Calculated properties

- Ge2P2Se6 [Pc]: r2SCAN+rVV10 shifted to the HSE06 gap refractive index at long wavelengths 2.93, electronic permittivity 8.56, refractive index at 589 nm 3.31, birefringence at long wavelengths 0.145, birefringence at 589 nm 0.241, onset of direct absorption at 1 per μm 2.38 eV
- ordered RbPbAs0.5P0.5 [P3m1]: r2SCAN+rVV10 shifted to the HSE06 gap refractive index at long wavelengths 3.18, electronic permittivity 10.1, refractive index at 589 nm 3.86, birefringence at long wavelengths 0.428, birefringence at 589 nm 1.272, onset of direct absorption at 1 per μm 0.93 eV
- Rb3La2CeTe6 [C2/m]: r2SCAN+rVV10 shifted to the HSE06 gap refractive index at long wavelengths 2.22, electronic permittivity 4.95, refractive index at 589 nm 2.34, birefringence at long wavelengths 0.114, birefringence at 589 nm 0.148, onset of direct absorption at 1 per μm 3.63 eV
- ordered Mg0.5Cd0.5Te [P-4m2]: r2SCAN+rVV10 shifted to the HSE06 gap refractive index at long wavelengths 2.46, electronic permittivity 6.04, refractive index at 589 nm 2.69, birefringence at long wavelengths 0.001, birefringence at 589 nm 0.008, onset of direct absorption at 1 per μm 2.40 eV
- RaVS3 [Cmc21]: r2SCAN shifted to the HSE06 gap refractive index at long wavelengths 2.63, electronic permittivity 6.92, refractive index at 589 nm 3.25, birefringence at long wavelengths 0.259, birefringence at 589 nm 0.700, onset of direct absorption at 1 per μm 2.00 eV
- CsLiIn2Br8 [R32]: r2SCAN+rVV10 shifted to the HSE06 gap refractive index at long wavelengths 1.84, electronic permittivity 3.38, refractive index at 589 nm 1.89, birefringence at long wavelengths 0.032, birefringence at 589 nm 0.039, Abbe number 23
- lithium aluminum molybdate [P-1]: r2SCAN shifted to the HSE06 gap refractive index at long wavelengths 2.00, electronic permittivity 3.99, refractive index at 589 nm 2.05, birefringence at long wavelengths 0.077, birefringence at 589 nm 0.086, Abbe number 28
- CsMnCmSe3 [Cmcm]: r2SCAN+rVV10 shifted to the HSE06 gap refractive index at long wavelengths 2.29, electronic permittivity 5.27, refractive index at 589 nm 2.44, birefringence at long wavelengths 0.189, birefringence at 589 nm 0.270, Abbe number 10
- V2SiTe4 [P21/c]: r2SCAN+rVV10 shifted to the HSE06 gap refractive index at long wavelengths 3.91, electronic permittivity 15.3, refractive index at 589 nm 4.30, birefringence at long wavelengths 0.932, birefringence at 589 nm 0.723, onset of direct absorption at 1 per μm 1.38 eV
- ordered Ba0.5Sr0.5NiO3 [P-6m2]: r2SCAN+U shifted to the HSE06 gap refractive index at long wavelengths 2.37, electronic permittivity 5.60, refractive index at 589 nm 2.54, birefringence at long wavelengths 0.262, birefringence at 589 nm 0.320, Abbe number 9.6
- LiBaGdS3 [Cmcm]: r2SCAN shifted to the HSE06 gap refractive index at long wavelengths 2.27, electronic permittivity 5.13, refractive index at 589 nm 2.38, birefringence at long wavelengths 0.063, birefringence at 589 nm 0.080, Abbe number 15
- Li3Fe3CrO8 [C2/m]: r2SCAN+U shifted to the HSE06 gap refractive index at long wavelengths 2.20, electronic permittivity 4.84, refractive index at 589 nm 2.51, birefringence at long wavelengths 0.415, birefringence at 589 nm 0.883, onset of direct absorption at 1 per μm 2.25 eV